formula	space group	theory	result
Sm2GeSi	Amm2	DFT (r2SCAN)	unit cell volume 189.4 Å³; number of formula units Z 2
K2TlCl3	Immm	MACE-MPA-0 (machine-learned potential)	unit cell volume 405.5 Å³; number of atoms in the cell 12
ZrWN2	P-3m1	SevenNet-l3i5 (machine-learned potential)	unit cell volume 45.75 Å³; number of formula units Z 1; volume per atom 11.44 Å³
cubic CrN	-	DFT (r2SCAN)	unit cell volume (8 atoms) 71.04 Å³
SnGeC4Si2	I-4	DFT-PBEsol	unit cell volume 191.7 Å³; number of atoms in the cell 16
chalcopyrite LiInTe2	-	SevenNet-0 (machine-learned potential)	unit cell volume (Z = 4) 542.4 Å³
Pt3AuZn4	P4/mmm	PET-MAD-S 1.6 (machine-learned potential)	unit cell volume 116.7 Å³; number of formula units Z 1
Cs2Pt3S4	P6_3/mmc	r2SCAN+rVV10	unit cell volume (Z = 2) 500.0 Å³; volume per atom 27.78 Å³
ordered GaSe0.875S0.125	P3m1	PBE+D3(BJ)	unit cell volume (16 atoms) 385.5 Å³
BaBeSi2O6	P2_1/c	DFT (r2SCAN)	unit cell volume (Z = 4) 539.2 Å³
YAu	P63/mmc	DFT-PBEsol	unit cell volume 100.6 Å³; number of atoms in the cell 4
Mg4CrZn9	C2/m	DFT-PBE	unit cell volume 480.5 Å³; number of formula units Z 2
AuSb3	P4/mmm	PET-OMat-S (machine-learned potential)	unit cell volume (4 atoms) 109.6 Å³
Rb2Au2P2Se6	C2/m	r2SCAN+rVV10	unit cell volume 664.8 Å³; number of formula units Z 2; volume per atom 27.70 Å³
NaBi2S3F	P2_1/m	DFT (r2SCAN)	unit cell volume (Z = 2) 320.9 Å³; volume per atom 22.92 Å³
B2NP	I-42d	SOGGA11	unit cell volume 134.4 Å³; number of atoms in the cell 16
MnNi2In3	P4/mmm	DFT-PBEsol	unit cell volume (Z = 1) 92.91 Å³
Mo4WAl	C2/m	EAM (force field)	unit cell volume 191.5 Å³; number of atoms in the cell 12; volume per atom 15.96 Å³
Sr3SnTe4	I4/mmm	DFT (r2SCAN)	unit cell volume 584.8 Å³; number of atoms in the cell 16
K2TlBr3	Immm	DFT (r2SCAN)	unit cell volume 438.2 Å³; number of formula units Z 2; volume per atom 36.52 Å³
TlAsTe2	R-3m	DFT (r2SCAN)	unit cell volume (hexagonal axes, 12 atoms) 371.6 Å³
NiCo2Pt	P4/mmm	EAM (force field)	unit cell volume (Z = 1) 46.87 Å³
W	-	DFT-PBE	unit cell volume (2 atoms) 32.07 Å³; volume per atom 16.04 Å³
Li3BaYCd2Sb4	P3m1	DFT (r2SCAN)	unit cell volume (11 atoms) 295.7 Å³
C15 PuPt2	-	SevenNet-0 (machine-learned potential)	unit cell volume (24 atoms) 449.5 Å³
MoGe	P2_13	MACE-MPA-0 (machine-learned potential)	unit cell volume 125.2 Å³; number of formula units Z 4; volume per atom 15.66 Å³
K8Sb2S9	P-3m1	DFT (r2SCAN)	unit cell volume (Z = 1) 728.3 Å³
Nb4N2SnS	P-6m2	hybrid DFT (HSE06)	unit cell volume 116.0 Å³; number of atoms in the cell 8
AlBCS	P3m1	rVV10	unit cell volume (4 atoms) 49.04 Å³
Rb2AgInBr6	Pmc2_1	r2SCAN+rVV10	unit cell volume 618.6 Å³; number of atoms in the cell 20
Sn	I-43d	SevenNet-l3i5 (machine-learned potential)	unit cell volume (12 atoms) 339.2 Å³
ordered Hf0.75Zr0.25	Pmm2	PET-OMAD-S (machine-learned potential)	unit cell volume (4 atoms) 87.58 Å³